At the r2SCAN with HSE06 band edges level, a vacancy on the Zn sublattice in ecandrewsite (zinc metatitanate) (remark: further charges may be stable) shows an E(3+/2+) - E_VBM of 0.93 eV, an E_CBM - E(3+/2+) of 3.84 eV, an E(2+/2-) - E_VBM of 1.09 eV and an E_CBM - E(2+/2-) of 3.68 eV. According to Boltzmann equation in PET-MAD, on a structure that the potential relaxed and DFT didn't, with Hg's mass set to 107.9, Ag2Pb2Hg2O5 (space group Pnna) (temperature: 300, mass of: Hg, mass: 107.9) has an average lattice thermal conductivity at 300 K from the Boltzmann transport equation (machine-learned potential, mass of one element changed) of 0.96 W/m·K, a κL along the highest-κL direction with one element's mass modified (BTE, MLIP, 300 K) of 1.17 W/m·K, a phonon thermal conductivity κph in the lowest-κ direction at 300 K, from the Boltzmann equation with an ML potential and a modified mass for one element of 0.57 W/m·K, a κL,max/κL,min at 300 K with the mass of one element altered (MLIP, BTE) of 2.06, an average κL at 300 K without isotope scattering (MLIP, BTE, one element's mass altered) of 0.96 W/m·K and a phonon ⟨Γ/ω⟩ at 300 K (MLIP, BTE, modified mass for one element) of 3.79 %. At the DFT-r2SCAN level, a dilute Cu solute in Ta2C (space group Pbcn) shows an enthalpy of solution of Cu of 2.99 eV, an enthalpy of solution of Cu at saturation of 2.99 eV, a change in supercell volume due to one Cu atom of -2.9 Å3 and a solution enthalpy difference (at saturation minus from the element) of 0.00 eV. According to r2SCAN+rVV10, tetragonal AgAs2P (space group No. 122) has a formation energy from the elements of 0.2 eV per atom.